* Zr4Ru7P6 in Im-3m: r2SCAN energy above hull 40 meV/atom, cohesive energy 6.14 eV/atom, states at Fermi level 0.35 per eV per atom, unenhanced Sommerfeld coefficient 13.9 mJ/(mol K²), density 8.35 g/cm³
* Ta3V8Au in #156: r2SCAN energy above hull 82 meV/atom, cohesive energy 5.44 eV/atom, states at Fermi level 0.90 per eV per atom, unenhanced Sommerfeld coefficient 25.3 mJ/(mol K²), density 10.71 g/cm³, formation energy with spin-orbit coupling -0.064 eV/atom